Computed values

At the DFT (r2SCAN) level, InScO₃ in R3̄ shows an electron mass (in the ab plane) of 0.52 m_e and an electron mass (along c) of 0.41 m_e. At the DFT (r2SCAN) level, K3GeO3(NH2) in P-1 shows an electron mass (at 11° from [011]) of 0.42 m_e and an electron mass (across that direction) of 0.47 m_e. At the r²SCAN+rVV10 level, Sr₂NAt in R3̄m shows an electron mass (in the ab plane) of 0.26 m_e and an electron mass (along c) of 0.18 m_e. At the r²SCAN+U level, TiFr₃F₆ in Immm shows an electron mass (along c) of 0.93 m_e, an electron mass (along b) of 0.94 m_e and an electron mass (along a) of 0.95 m_e. According to r²SCAN+rVV10, PbLi₂GeTe₄ in Cm has an electron mass (at 10° from a) of 0.60 m_e, an electron mass (along b) of 0.61 m_e and an electron mass (at 10° from the normal to the ab plane) of 0.93 m_e. At the r²SCAN+rVV10 level, CuRb₃Cl₅ in Ibam shows an electron mass (along c) of 35 m_e and an electron mass (along a) of 39 m_e. At the DFT (r2SCAN) level, Mo₂Cu₃O₉ in Pnma shows an electron mass (along c) of 12 m_e and an electron mass (along a) of 32 m_e. According to r²SCAN+rVV10, CdHoCsTe₃ in Cmcm has an electron mass (along a) of 0.22 m_e, an electron mass (along c) of 1.2 m_e and an electron mass (along b) of 3.0 m_e. According to DFT (r2SCAN), Li2PbSiSe4 in Cm has an electron mass (at 7° from c) of 0.17 m_e, an electron mass (along b) of 0.99 m_e and an electron mass (at 7° from the normal to the bc plane) of 1.2 m_e. At the DFT (r2SCAN) level, AlGa₃Cu₄Se₈ in P1 shows an electron mass (at 33° from the normal to the ac plane) of 0.11 m_e, an electron mass (at 28° from the normal to the ab plane) of 0.12 m_e and an electron mass (at 11° from a) of 0.12 m_e. According to r²SCAN+rVV10, GaSeCl in Pnnm has an electron mass (along c) of 0.20 m_e, an electron mass (along a) of 0.40 m_e and an electron mass (along b) of 0.54 m_e. According to DFT (r2SCAN), RbMg(CO3)F in P-62m has an electron mass (in the ab plane) of 0.59 m_e and an electron mass (along c) of 0.53 m_e. At the r²SCAN+rVV10 level, C₁₁H₁₇N₃O₃ in Pc shows an electron mass (along a) of 2.8 m_e and an electron mass (normal to the ab plane) of 33 m_e. According to r²SCAN+rVV10, CsLi2AcBi2 in P-3m1 has an electron mass (in the ab plane) of 0.38 m_e and an electron mass (along c) of 1.5 m_e. At the r²SCAN+rVV10 level, SnSiS3 in P21/c shows an electron mass (along b) of 0.51 m_e, an electron mass (at 13° from [101]) of 0.88 m_e and an electron mass (at 8° from [10−1]) of 2.5 m_e. According to r²SCAN+rVV10, C₄H₁₄Al₂N₂O₁₀P₂ in P2₁/c has an electron mass (at 5° from c) of 0.60 m_e, an electron mass (along b) of 0.70 m_e and an electron mass (at 5° from the normal to the bc plane) of 1.0 m_e. At the DFT (r2SCAN) level, VNa₅O₄F₂ in Amm2 shows an electron mass (along c) of 3.4 m_e, an electron mass (along b) of 4.5 m_e and an electron mass (along a) of 18 m_e. According to DFT (r2SCAN), gamma-antimony(III) oxide has an electron mass (along a) of 0.37 m_e, an electron mass (along c) of 0.93 m_e and an electron mass (along b) of 1.8 m_e. According to DFT (r2SCAN), AuNaSe₂ in P2₁/c has an electron mass (at 15° from the normal to the ab plane) of 0.68 m_e, an electron mass (along b) of 1.4 m_e and an electron mass (at 15° from a) of 2.2 m_e. At the DFT (r2SCAN) level, Fr₂SbF₈ in C2/m shows an electron mass (along c) of 26 m_e. According to r²SCAN+rVV10, C₉H₁₃ClNO₂P in P1̄ has an electron mass (at 2° from a) of 33 m_e. According to r²SCAN+rVV10, C₁₆H₁₇NO₂S in P2₁ has an electron mass (along b) of 2.4 m_e and an electron mass (at 4° from a) of 12 m_e. At the r²SCAN+rVV10 level, C24H20AsI in I-4 shows an electron mass (along c) of 2.6 m_e. According to DFT (r2SCAN), Tl2HgNp3O12 in C2/m has an electron mass (along b) of 24 m_e. According to r²SCAN+rVV10, Ca₈AsP₃Br₄ in R3̄m has an electron mass (in the ab plane) of 0.50 m_e and an electron mass (along c) of 0.55 m_e. At the r²SCAN+rVV10 level, Ta₃SeBr₄Cl₃ in P3m1 shows an electron mass (in the ab plane) of 5.4 m_e and an electron mass (along c) of 1.5 m_e. At the DFT (r2SCAN) level, CoLi₂GeS₄ in Pc shows an electron mass (along b) of 1.3 m_e, an electron mass (at 2° from c) of 4.2 m_e and an electron mass (at 2° from the normal to the bc plane) of 25 m_e. According to r²SCAN+rVV10, Rb₃Ge₂Cl₇ in I4/mmm has an electron mass (in the ab plane) of 0.20 m_e and an electron mass (along c) of 13 m_e. According to r²SCAN+U, V₃CrNa₄O₈ in C2/m has an electron mass (at 17° from a) of 2.2 m_e, an electron mass (along b) of 3.0 m_e and an electron mass (at 17° from the normal to the ab plane) of 5.2 m_e. At the DFT (r2SCAN) level, barium cadmium niobate in P3̄m1 shows an electron mass (in the ab plane) of 1.2 m_e and an electron mass (along c) of 3.5 m_e. According to DFT (r2SCAN), chantalite (CaAl₂SiO₈H₄) has an electron mass (in the ab plane) of 0.48 m_e and an electron mass (along c) of 0.54 m_e. At the DFT (r2SCAN) level, Ta₂Ag₂SrO₇ in Immm shows an electron mass (along c) of 0.41 m_e, an electron mass (along b) of 0.71 m_e and an electron mass (along a) of 0.78 m_e.